Computed values

[r2SCAN+rVV10 with HSE06 band edges] Rb2GeS3 in C2/m, vacant S site, Wyck. 4i, x/a = 0.39, y/b = 0, z/c = 0.59 (remark: further charges may be stable): FWHM at room temperature of the luminescence from electron capture by a centre of charge +1 = 0.57 eV
[r2SCAN with HSE06 band edges] beta-Ga2O3, Cu on the Ga site, Wyck. 4i, x/a = 0.34, y/b = 0, z/c = 0.19 (remark: further charges may be stable): FWHM at room temperature of the luminescence from hole capture by a centre of charge -1 = 0.57 eV
[r2SCAN with HSE06 band edges] ordered Ba0.5Ca0.5O in Pnma, vacant Ca site (remark: further charges may be stable): FWHM at room temperature of the luminescence from electron capture by a centre of charge -1 = 0.58 eV
[r2SCAN with HSE06 band edges] ZnAs in Pbca, vacant As site: FWHM at room temperature of the luminescence from electron capture by a centre of charge -2 = 0.22 eV
[r2SCAN with HSE06 band edges] MoO3 in P63/m, vacant O site, Wyck. 6h, x/a = 0.01, y/b = 0.28, z/c = 0.25 (remark: further charges may be stable): FWHM at room temperature of the luminescence from hole capture by a centre of charge +1 = 0.69 eV
[r2SCAN with HSE06 band edges] Na2Ba2UO2S4 in P-1, vacant O site (remark: further charges may be stable): FWHM at room temperature of the luminescence from hole capture by a centre of charge 0 = 0.42 eV
[r2SCAN with HSE06 band edges] BaSi2O5 in C2/c, Cr on the Si site, 8f lattice site located at 0.07, 0.11, 0.77: FWHM at room temperature of the luminescence from hole capture by a centre of charge -1 = 0.89 eV
[r2SCAN+rVV10 with HSE06 band edges] K2AgAs3Se6 in P21/c, Sn on the As site, 4e Wyckoff site, (x, y, z) = (0.39, 0.17, 0.51): FWHM at room temperature of the luminescence from electron capture by a centre of charge 0 = 0.28 eV
[r2SCAN with HSE06 band edges] wolframite-type ScTaO4 in P2/c, N on the O site, 4g site at (0.28, 0.39, 0.06): FWHM at room temperature of the luminescence from electron capture by a centre of charge 0 = 0.70 eV
[r2SCAN with HSE06 band edges] Dy2O3 in Ia-3, Zr on Dy's site, site 8a at 0 0 0 (remark: further charges may be stable): FWHM at room temperature of the luminescence from hole capture by a centre of charge 0 = 0.65 eV
[r2SCAN with HSE06 band edges] beta-SrCN2, vacant Sr site (remark: further charges may be stable): FWHM at room temperature of the luminescence from electron capture by a centre of charge -1 = 0.55 eV
[r2SCAN+rVV10 with HSE06 band edges] Ba2BiInS5 in Cmc21, Co on the In site (remark: further charges may be stable): FWHM at room temperature of the luminescence from electron capture by a centre of charge 0 = 0.39 eV
[r2SCAN with HSE06 band edges] PbZrO3 in Pbam, Bi on the Pb site, Wyck. 4h, x/a = 0.19, y/b = 0.12, z/c = 0.5: FWHM at room temperature of the luminescence from hole capture by a centre of charge -3 = 0.53 eV
[r2SCAN with HSE06 band edges] rhombohedral LiNbO3 in R3c, Co on the Li site (remark: further charges may be stable): FWHM at room temperature of the luminescence from electron capture by a centre of charge +3 = 0.58 eV
[r2SCAN+rVV10 with HSE06 band edges] TeO2 in C2/c, Sn on the Te site (remark: further charges may be stable): FWHM at room temperature of the luminescence from electron capture by a centre of charge 0 = 0.67 eV
[r2SCAN+rVV10 with HSE06 band edges] defect chalcopyrite ZnGa2Te4 in I-4, Te-on-Ga antisite defect, 2c lattice site at (0, 0.5, 0.25) in reduced coordinates: FWHM at room temperature of the luminescence from hole capture by a centre of charge -1 = 0.24 eV
[r2SCAN+rVV10 with HSE06 band edges] Sr2MgBiSb in Cmc21, C on the Bi site (remark: further charges may be stable): FWHM at room temperature of the luminescence from electron capture by a centre of charge 0 = 0.34 eV
[r2SCAN with HSE06 band edges] YScO2(O2) in Cm, F on the O site, site at 0.59 0 0.76, multiplicity 2, Wyckoff letter a: FWHM at room temperature of the luminescence from electron capture by a centre of charge 0 = 0.75 eV
[r2SCAN with HSE06 band edges] Ba2NdSbO6 in R-3, Mg on the Nd site (remark: further charges may be stable): FWHM at room temperature of the luminescence from electron capture by a centre of charge 0 = 0.65 eV
[r2SCAN with HSE06 band edges] CaAl4O7 in C2/c, Al interstitial (remark: further charges may be stable): FWHM at room temperature of the luminescence from hole capture by a centre of charge +1 = 0.85 eV
[r2SCAN with HSE06 band edges] Zr2WO4(PO4)2 in Pbcn, Zr on W's site: FWHM at room temperature of the luminescence from electron capture by a centre of charge -1 = 0.78 eV
[r2SCAN with HSE06 band edges] Cs2HfF6 in P-3m1, vacant F site: FWHM at room temperature of the luminescence from hole capture by a centre of charge 0 = 0.70 eV
[r2SCAN with HSE06 band edges] SrAl4O7 in C2/c, Sm on the Sr site (remark: further charges may be stable): FWHM at room temperature of the luminescence from hole capture by a centre of charge 0 = 0.63 eV
[r2SCAN with HSE06 band edges] Mg2AsN3 in Cmc21, Si on the As site (remark: further charges may be stable): FWHM at room temperature of the luminescence from electron capture by a centre of charge 0 = 0.54 eV